Simulation summary

1. SrS3 (Aea2): r2SCAN+rVV10 isochoric molar heat capacity at 50 K 32.8 J/(mol K), isochoric molar heat capacity at 100 K 60.0 J/(mol K), isochoric molar heat capacity at 200 K 82.0 J/(mol K), isochoric molar heat capacity at 298 K 90.4 J/(mol K), isochoric molar heat capacity at 600 K 97.2 J/(mol K), isochoric molar heat capacity at 1000 K 98.8 J/(mol K)
2. ScTi2B6 (P6/mmm): PBEsol+DMFT electronic heat capacity coefficient 4.500 mJ/(mol K²)
3. CoAuCu3In (P3m1): PBEsol+DMFT electronic heat capacity coefficient 72.72 mJ/(mol K²)
4. ScTi3Co4 (P4/mmm): DFT (r2SCAN) formation energy relative to the convex hull 18 meV/atom, atomisation energy per atom 5.00 eV per atom, electronic DOS g(E_F) 0.47 per eV per atom, band-structure Sommerfeld coefficient γ_band 8.88 mJ/(mol K²), mass density 6.35 g/cm3
5. V5Mn4Pd (P4/mmm): DFT (r2SCAN) formation energy relative to the convex hull 64 meV/atom, atomisation energy per atom 4.22 eV per atom, electronic DOS g(E_F) 0.74 per eV per atom, band-structure Sommerfeld coefficient γ_band 17.5 mJ/(mol K²), mass density 7.09 g/cm3
6. hexagonal Pd2Ge: DFT (r2SCAN) heat capacity C_p at 300 K 74.7 J/(mol K), heat capacity per unit mass at 300 K 0.261 kJ/(kg K), electronic contribution to the heat capacity 0.6 J/(mol K)
7. La4Ga2O9 cuspidine: DFT (r2SCAN) isochoric molar heat capacity at 50 K 63 J/(mol K), isochoric molar heat capacity at 100 K 153 J/(mol K), isochoric molar heat capacity at 200 K 258 J/(mol K), isochoric molar heat capacity at 298 K 306 J/(mol K), isochoric molar heat capacity at 600 K 354 J/(mol K), isochoric molar heat capacity at 1000 K 366 J/(mol K)
8. MoN (Pm-3m): PBEsol+DMFT electronic heat capacity coefficient 2.294 mJ/(mol K²)